DFT results

BiAgK2 [Cmcm], hole carriers
functional: HSE06 + SOC
absolute Seebeck coefficient S(T = 600 K) at doping level N = 1e+18 cm⁻³: 708 μV/K
absolute Seebeck coefficient S(T = 600 K) at doping level N = 1e+19 cm⁻³: 510 μV/K
absolute Seebeck coefficient S(T = 600 K) at doping level N = 1e+20 cm⁻³: 313 μV/K
absolute Seebeck coefficient S(T = 600 K) at doping level N = 1e+21 cm⁻³: 130 μV/K

Sr6CaSnB6O18 [R-3], electrons as charge carriers
functional: r²SCAN + SOC
absolute Seebeck coefficient S(T = 600 K) at doping level N = 1e+18 cm⁻³: -534 μV/K
absolute Seebeck coefficient S(T = 600 K) at doping level N = 1e+19 cm⁻³: -338 μV/K
absolute Seebeck coefficient S(T = 600 K) at doping level N = 1e+20 cm⁻³: -156 μV/K
absolute Seebeck coefficient S(T = 600 K) at doping level N = 1e+21 cm⁻³: -32 μV/K

Ta6Ca4O19 [I23], electrons as charge carriers
functional: HSE06 + SOC
absolute Seebeck coefficient S(T = 600 K) at doping level N = 1e+18 cm⁻³: -528 μV/K
absolute Seebeck coefficient S(T = 600 K) at doping level N = 1e+19 cm⁻³: -332 μV/K
absolute Seebeck coefficient S(T = 600 K) at doping level N = 1e+20 cm⁻³: -151 μV/K
absolute Seebeck coefficient S(T = 600 K) at doping level N = 1e+21 cm⁻³: -42 μV/K

rhombohedral Bi2Se3, electrons as charge carriers
functional: HSE06 + SOC
absolute Seebeck coefficient S(T = 600 K) at doping level N = 1e+18 cm⁻³: -116 μV/K
absolute Seebeck coefficient S(T = 600 K) at doping level N = 1e+19 cm⁻³: -154 μV/K
absolute Seebeck coefficient S(T = 600 K) at doping level N = 1e+20 cm⁻³: -76 μV/K

GaLi5S4 [P2_1/m], electrons as charge carriers
functional: HSE06 + SOC
absolute Seebeck coefficient S(T = 600 K) at doping level N = 1e+18 cm⁻³: -520 μV/K
absolute Seebeck coefficient S(T = 600 K) at doping level N = 1e+19 cm⁻³: -325 μV/K
absolute Seebeck coefficient S(T = 600 K) at doping level N = 1e+20 cm⁻³: -153 μV/K
absolute Seebeck coefficient S(T = 600 K) at doping level N = 1e+21 cm⁻³: -67 μV/K

LiGaW2O8 [P2/c], electrons
functional: HSE06 + SOC
absolute Seebeck coefficient S(T = 600 K) at doping level N = 1e+18 cm⁻³: -771 μV/K
absolute Seebeck coefficient S(T = 600 K) at doping level N = 1e+19 cm⁻³: -573 μV/K
absolute Seebeck coefficient S(T = 600 K) at doping level N = 1e+20 cm⁻³: -375 μV/K
absolute Seebeck coefficient S(T = 600 K) at doping level N = 1e+21 cm⁻³: -180 μV/K

WBi2O6 [P4_2/mnm], hole carriers
functional: r²SCAN + SOC
absolute Seebeck coefficient S(T = 600 K) at doping level N = 1e+18 cm⁻³: 613 μV/K
absolute Seebeck coefficient S(T = 600 K) at doping level N = 1e+19 cm⁻³: 417 μV/K
absolute Seebeck coefficient S(T = 600 K) at doping level N = 1e+20 cm⁻³: 242 μV/K
absolute Seebeck coefficient S(T = 600 K) at doping level N = 1e+21 cm⁻³: 133 μV/K

CdLi2SiO4 [Pmn2_1], hole carriers
functional: HSE06 + SOC
absolute Seebeck coefficient S(T = 600 K) at doping level N = 1e+18 cm⁻³: 809 μV/K
absolute Seebeck coefficient S(T = 600 K) at doping level N = 1e+19 cm⁻³: 610 μV/K
absolute Seebeck coefficient S(T = 600 K) at doping level N = 1e+20 cm⁻³: 412 μV/K
absolute Seebeck coefficient S(T = 600 K) at doping level N = 1e+21 cm⁻³: 218 μV/K

NaGe3P3 [Pmc2_1], hole carriers
functional: r²SCAN + SOC
absolute Seebeck coefficient S(T = 600 K) at doping level N = 1e+18 cm⁻³: 670 μV/K
absolute Seebeck coefficient S(T = 600 K) at doping level N = 1e+19 cm⁻³: 472 μV/K
absolute Seebeck coefficient S(T = 600 K) at doping level N = 1e+20 cm⁻³: 275 μV/K
absolute Seebeck coefficient S(T = 600 K) at doping level N = 1e+21 cm⁻³: 91 μV/K

AgLaBaS3 [Cmcm], electrons as charge carriers
functional: HSE06 + SOC
absolute Seebeck coefficient S(T = 600 K) at doping level N = 1e+18 cm⁻³: -549 μV/K
absolute Seebeck coefficient S(T = 600 K) at doping level N = 1e+19 cm⁻³: -352 μV/K
absolute Seebeck coefficient S(T = 600 K) at doping level N = 1e+20 cm⁻³: -168 μV/K
absolute Seebeck coefficient S(T = 600 K) at doping level N = 1e+21 cm⁻³: -49 μV/K

TiMg4N4 [P-1], hole carriers
functional: HSE06 + SOC
absolute Seebeck coefficient S(T = 600 K) at doping level N = 1e+18 cm⁻³: 785 μV/K
absolute Seebeck coefficient S(T = 600 K) at doping level N = 1e+19 cm⁻³: 586 μV/K
absolute Seebeck coefficient S(T = 600 K) at doping level N = 1e+20 cm⁻³: 388 μV/K
absolute Seebeck coefficient S(T = 600 K) at doping level N = 1e+21 cm⁻³: 192 μV/K

ordered BaSe0.25S0.75 [Cmmm], electrons as charge carriers
functional: HSE06 + SOC
absolute Seebeck coefficient S(T = 600 K) at doping level N = 1e+18 cm⁻³: -588 μV/K
absolute Seebeck coefficient S(T = 600 K) at doping level N = 1e+19 cm⁻³: -391 μV/K
absolute Seebeck coefficient S(T = 600 K) at doping level N = 1e+20 cm⁻³: -201 μV/K
absolute Seebeck coefficient S(T = 600 K) at doping level N = 1e+21 cm⁻³: -63 μV/K

SnAsO4F [Pnma], electrons as charge carriers
functional: r²SCAN + SOC
absolute Seebeck coefficient S(T = 600 K) at doping level N = 1e+18 cm⁻³: -460 μV/K
absolute Seebeck coefficient S(T = 600 K) at doping level N = 1e+19 cm⁻³: -266 μV/K
absolute Seebeck coefficient S(T = 600 K) at doping level N = 1e+20 cm⁻³: -101 μV/K

Bi2Pb2Se5 [P-3m1], hole carriers
functional: r²SCAN + SOC
remark: The undoped crystal's own electrons and holes change the coefficient by 10 μV/K or more up to 10¹⁸ per cm³ at 300 K, up to 10¹⁹ at 600 K and up to 10²⁰ at 900 K, and the second set's often at heavier doping and lower temperature too. Those values hang on the gap, and on giving electrons and holes the same relaxation time. r2SCAN usually makes a gap too narrow. HSE06 gives these bands a gap of 0.30 eV
absolute Seebeck coefficient S(T = 600 K) at doping level N = 1e+19 cm⁻³: 334 μV/K
absolute Seebeck coefficient S(T = 600 K) at doping level N = 1e+20 cm⁻³: 255 μV/K
absolute Seebeck coefficient S(T = 600 K) at doping level N = 1e+21 cm⁻³: 96 μV/K

spinel In5AgS8, hole carriers
functional: r²SCAN + SOC
remark: The undoped crystal's own electrons and holes change the coefficient by 10 μV/K or more up to 10¹⁹ per cm³ at 600 K and up to 10²⁰ at 900 K, and the second set's often at heavier doping and lower temperature too. Those values, of which some even have their sign reversed, hang on the gap, and on giving electrons and holes the same relaxation time. r2SCAN usually makes a gap too narrow. HSE06 gives these bands a gap of 0.95 eV
absolute Seebeck coefficient S(T = 600 K) at doping level N = 1e+18 cm⁻³: -204 μV/K
absolute Seebeck coefficient S(T = 600 K) at doping level N = 1e+19 cm⁻³: 416 μV/K
absolute Seebeck coefficient S(T = 600 K) at doping level N = 1e+20 cm⁻³: 398 μV/K
absolute Seebeck coefficient S(T = 600 K) at doping level N = 1e+21 cm⁻³: 200 μV/K

M′-type TaSmO4, hole carriers
functional: r²SCAN + SOC
absolute Seebeck coefficient S(T = 600 K) at doping level N = 1e+18 cm⁻³: 717 μV/K
absolute Seebeck coefficient S(T = 600 K) at doping level N = 1e+19 cm⁻³: 520 μV/K
absolute Seebeck coefficient S(T = 600 K) at doping level N = 1e+20 cm⁻³: 326 μV/K
absolute Seebeck coefficient S(T = 600 K) at doping level N = 1e+21 cm⁻³: 161 μV/K

Ag2BaGeSe3S [P1], electrons as charge carriers
functional: HSE06 + SOC
absolute Seebeck coefficient S(T = 600 K) at doping level N = 1e+18 cm⁻³: -509 μV/K
absolute Seebeck coefficient S(T = 600 K) at doping level N = 1e+19 cm⁻³: -313 μV/K
absolute Seebeck coefficient S(T = 600 K) at doping level N = 1e+20 cm⁻³: -137 μV/K
absolute Seebeck coefficient S(T = 600 K) at doping level N = 1e+21 cm⁻³: -58 μV/K

half-Heusler BiNiLu [F-43m], hole carriers
functional: r²SCAN + SOC
remark: The undoped crystal's own electrons and holes change the coefficient by 10 μV/K or more up to 10¹⁹ per cm³ at 300 K, up to 10²⁰ at 600 K and up to 10²⁰ at 900 K, and the second set's often at heavier doping and lower temperature too. Those values, of which some even have their sign reversed, hang on the gap, and on giving electrons and holes the same relaxation time. HSE06 gives these bands a gap of 0.09 eV
absolute Seebeck coefficient S(T = 600 K) at doping level N = 1e+18 cm⁻³: -2 μV/K
absolute Seebeck coefficient S(T = 600 K) at doping level N = 1e+19 cm⁻³: 45 μV/K
absolute Seebeck coefficient S(T = 600 K) at doping level N = 1e+20 cm⁻³: 139 μV/K
absolute Seebeck coefficient S(T = 600 K) at doping level N = 1e+21 cm⁻³: 48 μV/K

In2Ag2SeS3 [C2], hole carriers
functional: HSE06 + SOC
absolute Seebeck coefficient S(T = 600 K) at doping level N = 1e+18 cm⁻³: 627 μV/K
absolute Seebeck coefficient S(T = 600 K) at doping level N = 1e+19 cm⁻³: 431 μV/K
absolute Seebeck coefficient S(T = 600 K) at doping level N = 1e+20 cm⁻³: 251 μV/K
absolute Seebeck coefficient S(T = 600 K) at doping level N = 1e+21 cm⁻³: 117 μV/K

As2Te2S [R-3m], hole carriers
functional: HSE06 + SOC
absolute Seebeck coefficient S(T = 600 K) at doping level N = 1e+18 cm⁻³: 672 μV/K
absolute Seebeck coefficient S(T = 600 K) at doping level N = 1e+19 cm⁻³: 475 μV/K
absolute Seebeck coefficient S(T = 600 K) at doping level N = 1e+20 cm⁻³: 281 μV/K
absolute Seebeck coefficient S(T = 600 K) at doping level N = 1e+21 cm⁻³: 116 μV/K

ordered In0.75Al0.25P [P-43m], hole carriers
functional: HSE06 + SOC
absolute Seebeck coefficient S(T = 600 K) at doping level N = 1e+18 cm⁻³: 658 μV/K
absolute Seebeck coefficient S(T = 600 K) at doping level N = 1e+19 cm⁻³: 460 μV/K
absolute Seebeck coefficient S(T = 600 K) at doping level N = 1e+20 cm⁻³: 268 μV/K
absolute Seebeck coefficient S(T = 600 K) at doping level N = 1e+21 cm⁻³: 101 μV/K

BaHI [P4/nmm], electrons as charge carriers
functional: HSE06 + SOC
absolute Seebeck coefficient S(T = 600 K) at doping level N = 1e+18 cm⁻³: -492 μV/K
absolute Seebeck coefficient S(T = 600 K) at doping level N = 1e+19 cm⁻³: -296 μV/K
absolute Seebeck coefficient S(T = 600 K) at doping level N = 1e+20 cm⁻³: -123 μV/K

GaYO3 [P6_3/mmc], hole carriers
functional: r²SCAN + SOC
absolute Seebeck coefficient S(T = 600 K) at doping level N = 1e+18 cm⁻³: 723 μV/K
absolute Seebeck coefficient S(T = 600 K) at doping level N = 1e+19 cm⁻³: 525 μV/K
absolute Seebeck coefficient S(T = 600 K) at doping level N = 1e+20 cm⁻³: 332 μV/K
absolute Seebeck coefficient S(T = 600 K) at doping level N = 1e+21 cm⁻³: 173 μV/K

LaP7 [P21/c], holes
functional: r²SCAN + SOC
remark: The undoped crystal's own electrons and holes change the coefficient by 10 μV/K or more up to 10¹⁹ per cm³ at 900 K, and the second set's often at heavier doping and lower temperature too. Those values hang on the gap, and on giving electrons and holes the same relaxation time. r2SCAN usually makes a gap too narrow. HSE06 gives these bands a gap of 1.43 eV
absolute Seebeck coefficient S(T = 600 K) at doping level N = 1e+18 cm⁻³: 723 μV/K
absolute Seebeck coefficient S(T = 600 K) at doping level N = 1e+19 cm⁻³: 525 μV/K
absolute Seebeck coefficient S(T = 600 K) at doping level N = 1e+20 cm⁻³: 328 μV/K
absolute Seebeck coefficient S(T = 600 K) at doping level N = 1e+21 cm⁻³: 134 μV/K